First-principles data

Task: estimate the r2SCAN meta-GGA result for Sc7Pt3 (space group P63mc, no. 186).
Answer: distance to the convex hull 69 meV/atom, E_coh 5.40 eV per atom, electronic DOS g(EF) 1.22 per eV per atom, unenhanced Sommerfeld coefficient γ 28.7 mJ/(mol K²), mass density 6.91 g/cm3 and ΔEf with SOC -0.874 eV per atom

Q: What does PBEsol+DMFT give for HfTi2InB (space group P4/mmm, no. 123)?
A: The Sommerfeld parameter γ is 9.685 mJ/(mol K²).

Task: estimate the PBEsol+DMFT result for PtV2Te6 (space group C2/m, no. 12).
Answer: Sommerfeld parameter γ 56.295 mJ/(mol K²)

Q: What does r2SCAN meta-GGA give for Ca2MgPt2Al3 (space group Cm, no. 8)?
A: The distance to the convex hull is 7 meV/atom, the E_coh is 4.36 eV per atom, the electronic DOS g(EF) is 0.43 per eV per atom, the unenhanced Sommerfeld coefficient γ is 8.08 mJ/(mol K²), the mass density is 5.81 g/cm3 and the ΔEf with SOC is -0.854 eV per atom.

Task: estimate the r2SCAN meta-GGA result for LaCe2Pd4Si4 (space group Immm, no. 71).
Answer: distance to the convex hull 0.0 meV/atom, E_coh 5.23 eV per atom, electronic DOS g(EF) 0.72 per eV per atom, unenhanced Sommerfeld coefficient γ 18.6 mJ/(mol K²) and mass density 7.19 g/cm3

Task: estimate the first-order quasi-harmonic phonons in HSE06 (with r²SCAN's k-mesh correction) result for Ca3Mg2O2N2 (space group R-3m, no. 166).
Answer: HSE06 direction-averaged linear CTE at room temperature 12.1 ppm/°C, average linear CTE (300–1000 K, HSE06) 13.7 ppm/°C, mode-averaged Gruneisen parameter ⟨γ⟩ from HSE06 at room temperature 1.58, HSE06-calculated thermal pressure slope αV·KT at room temperature 3.93 MPa/K, KR (300 K, HSE06) 105.8 GPa and heat capacity at constant pressure at 300 K by HSE06 185.4 J/(mol K)

Q: What does PBEsol+DMFT give for NdNi4In (space group F-43m)?
A: The Sommerfeld parameter γ is 11.850 mJ/(mol K²).

Q: What does r2SCAN meta-GGA give for Mg2Rh5B2Sb (space group P4/mbm, no. 127)?
A: The distance to the convex hull is 0.0 meV/atom, the E_coh is 5.15 eV per atom, the electronic DOS g(EF) is 0.36 per eV per atom, the unenhanced Sommerfeld coefficient γ is 8.6 mJ/(mol K²), the mass density is 8.69 g/cm3 and the ΔEf with SOC is -0.590 eV per atom.